DFT results

Zr2GaAl2 [Fdd2]; r2SCAN; bare conduction-electron plasma energy Ep 3.14 eV; minimum unscreened plasma energy over polarizations 2.53 eV; energy of the lowest plasmon mode 15.98 eV; αs (opaque sample) 47 %; visible transmittance T_vis at a film thickness of 10 nm 23 %; width of the energy range where the principal components of Re ε differ in sign 0.00 eV
TiNb5C4 [C2/m, monoclinic]; r2SCAN; bare conduction-electron plasma energy Ep 3.08 eV; minimum unscreened plasma energy over polarizations 2.27 eV; energy of the lowest plasmon mode 22.51 eV; αs (opaque sample) 46 %; visible transmittance T_vis at a film thickness of 10 nm 22 %; width of the energy range where the principal components of Re ε differ in sign 0.00 eV
Y2Pd4InSi3 [P-4m2, tetragonal]; r2SCAN; bare conduction-electron plasma energy Ep 5.11 eV; minimum unscreened plasma energy over polarizations 4.77 eV; energy of the lowest plasmon mode 14.79 eV; plasmonic quality factor −ε1/ε2 at 633 nm 0.41; αs (opaque sample) 39 %; visible transmittance T_vis at a film thickness of 10 nm 39 %
La2Sn3Bi3 [Pmmm, orthorhombic]; r2SCAN+rVV10; bare conduction-electron plasma energy Ep 6.23 eV; minimum unscreened plasma energy over polarizations 5.99 eV; energy of the lowest plasmon mode 13.42 eV; plasmonic quality factor −ε1/ε2 at 633 nm 0.46; αs (opaque sample) 27 %; visible transmittance T_vis at a film thickness of 10 nm 20 %
Sc2Zn3Sn3 [Pmmm, orthorhombic]; r2SCAN; bare conduction-electron plasma energy Ep 5.44 eV; minimum unscreened plasma energy over polarizations 5.30 eV; energy of the lowest plasmon mode 13.98 eV; plasmonic quality factor −ε1/ε2 at 633 nm 0.31; αs (opaque sample) 32 %; visible transmittance T_vis at a film thickness of 10 nm 16 %
V5MoRu2 [I4/mmm, tetragonal]; r2SCAN; bare conduction-electron plasma energy Ep 5.33 eV; minimum unscreened plasma energy over polarizations 5.27 eV; energy of the lowest plasmon mode 10.89 eV; plasmonic quality factor −ε1/ε2 at 633 nm 0.05; αs (opaque sample) 35 %; visible transmittance T_vis at a film thickness of 10 nm 13 %
LaNbRuGe2 [I-4m2, tetragonal]; r2SCAN; bare conduction-electron plasma energy Ep 2.93 eV; minimum unscreened plasma energy over polarizations 2.74 eV; energy of the lowest plasmon mode 15.78 eV; αs (opaque sample) 48 %; visible transmittance T_vis at a film thickness of 10 nm 25 %; width of the energy range where the principal components of Re ε differ in sign 0.00 eV
HfNiCu [Cmmm, orthorhombic]; r2SCAN; bare conduction-electron plasma energy Ep 4.20 eV; minimum unscreened plasma energy over polarizations 3.57 eV; energy of the lowest plasmon mode 12.50 eV; αs (opaque sample) 51 %; visible transmittance T_vis at a film thickness of 10 nm 25 %; width of the energy range where the principal components of Re ε differ in sign 0.00 eV
BaMgAgAl2 [Imm2, orthorhombic]; r2SCAN; bare conduction-electron plasma energy Ep 4.29 eV; minimum unscreened plasma energy over polarizations 4.06 eV; energy of the lowest plasmon mode 10.54 eV; plasmonic quality factor −ε1/ε2 at 633 nm 0.06; αs (opaque sample) 40 %; visible transmittance T_vis at a film thickness of 10 nm 24 %
Nb6NiRu5 [C2/m, monoclinic]; r2SCAN; bare conduction-electron plasma energy Ep 3.32 eV; minimum unscreened plasma energy over polarizations 2.95 eV; energy of the lowest plasmon mode 12.29 eV; αs (opaque sample) 36 %; visible transmittance T_vis at a film thickness of 10 nm 12 %; width of the energy range where the principal components of Re ε differ in sign 0.00 eV
CaSc2Ga6 [P6/mmm, hexagonal]; r2SCAN; bare conduction-electron plasma energy Ep 4.79 eV; minimum unscreened plasma energy over polarizations 4.21 eV; energy of the lowest plasmon mode 14.52 eV; αs (opaque sample) 42 %; visible transmittance T_vis at a film thickness of 10 nm 18 %; width of the energy range where the principal components of Re ε differ in sign 0.00 eV
TiNbMoRh [P4mm, tetragonal]; r2SCAN; bare conduction-electron plasma energy Ep 3.22 eV; minimum unscreened plasma energy over polarizations 2.42 eV; energy of the lowest plasmon mode 11.31 eV; plasmonic quality factor −ε1/ε2 at 633 nm 0.19; αs (opaque sample) 35 %; visible transmittance T_vis at a film thickness of 10 nm 13 %
Ta2V3Al [R-3m, rhombohedral]; r2SCAN; bare conduction-electron plasma energy Ep 3.88 eV; energy of the lowest plasmon mode 20.14 eV; plasmonic quality factor −ε1/ε2 at 633 nm 0.03; αs (opaque sample) 37 %; visible transmittance T_vis at a film thickness of 10 nm 18 %; width of the energy range where the principal components of Re ε differ in sign 0.00 eV
La4AsSeS2 [P2/m, monoclinic]; r2SCAN+rVV10; bare conduction-electron plasma energy Ep 3.87 eV; minimum unscreened plasma energy over polarizations 3.63 eV; energy of the lowest plasmon mode 1.85 eV; spectral width of the transmission window above the plasmon 0.00 eV; αs (opaque sample) 50 %; visible transmittance T_vis at a film thickness of 10 nm 76 %
Ba3Ni4In4 [I-43m, cubic]; r2SCAN; bare conduction-electron plasma energy Ep 2.87 eV; energy of the lowest plasmon mode 10.42 eV; plasmonic quality factor −ε1/ε2 at 633 nm 0.24; αs (opaque sample) 44 %; visible transmittance T_vis at a film thickness of 10 nm 31 %; average interband ε₂ between 800 and 2500 nm 31
Ag6AuIn2 [C2/m, monoclinic]; r2SCAN; bare conduction-electron plasma energy Ep 7.68 eV; minimum unscreened plasma energy over polarizations 7.22 eV; plasmonic quality factor −ε1/ε2 at 633 nm 1.5; αs (opaque sample) 17 %; visible transmittance T_vis at a film thickness of 10 nm 32 %; width of the energy range where the principal components of Re ε differ in sign 0.00 eV
La4IrPTe2 [P2/m]; r2SCAN+rVV10; bare conduction-electron plasma energy Ep 2.10 eV; minimum unscreened plasma energy over polarizations 1.61 eV; energy of the lowest plasmon mode 0.99 eV; spectral width of the transmission window above the plasmon 0.00 eV; αs (opaque sample) 66 %; visible transmittance T_vis at a film thickness of 10 nm 41 %
La5AsS4 [I4/mmm, tetragonal]; r2SCAN+rVV10; bare conduction-electron plasma energy Ep 4.78 eV; minimum unscreened plasma energy over polarizations 4.44 eV; energy of the lowest plasmon mode 11.48 eV; plasmonic quality factor −ε1/ε2 at 633 nm 0.04; αs (opaque sample) 47 %; visible transmittance T_vis at a film thickness of 10 nm 74 %
Sr2YPt4Zn3 [P-4m2]; r2SCAN; bare conduction-electron plasma energy Ep 3.74 eV; minimum unscreened plasma energy over polarizations 3.47 eV; energy of the lowest plasmon mode 11.68 eV; plasmonic quality factor −ε1/ε2 at 633 nm 0.31; αs (opaque sample) 43 %; visible transmittance T_vis at a film thickness of 10 nm 34 %
BaIn2Ga4 [Immm]; r2SCAN; bare conduction-electron plasma energy Ep 4.73 eV; minimum unscreened plasma energy over polarizations 3.26 eV; energy of the lowest plasmon mode 11.88 eV; plasmonic quality factor −ε1/ε2 at 633 nm 0.11; αs (opaque sample) 36 %; visible transmittance T_vis at a film thickness of 10 nm 14 %
ZrTiCS [P-6m2]; r2SCAN; bare conduction-electron plasma energy Ep 2.80 eV; minimum unscreened plasma energy over polarizations 2.00 eV; energy of the lowest plasmon mode 9.04 eV; αs (opaque sample) 48 %; visible transmittance T_vis at a film thickness of 10 nm 39 %; width of the energy range where the principal components of Re ε differ in sign 0.00 eV
Cu3AgAl2 [C2/c]; r2SCAN; bare conduction-electron plasma energy Ep 6.54 eV; minimum unscreened plasma energy over polarizations 5.40 eV; energy of the lowest plasmon mode 15.55 eV; plasmonic quality factor −ε1/ε2 at 633 nm 0.48; αs (opaque sample) 27 %; visible transmittance T_vis at a film thickness of 10 nm 23 %
Mg8Pd2Al [C2/m, monoclinic]; r2SCAN; bare conduction-electron plasma energy Ep 5.28 eV; minimum unscreened plasma energy over polarizations 4.93 eV; energy of the lowest plasmon mode 10.33 eV; plasmonic quality factor −ε1/ε2 at 633 nm 1.9; αs (opaque sample) 17 %; visible transmittance T_vis at a film thickness of 10 nm 25 %
Ca3LaPt4 [P4/mmm, tetragonal]; r2SCAN; bare conduction-electron plasma energy Ep 4.74 eV; minimum unscreened plasma energy over polarizations 4.50 eV; energy of the lowest plasmon mode 10.73 eV; plasmonic quality factor −ε1/ε2 at 633 nm 0.53; αs (opaque sample) 40 %; visible transmittance T_vis at a film thickness of 10 nm 30 %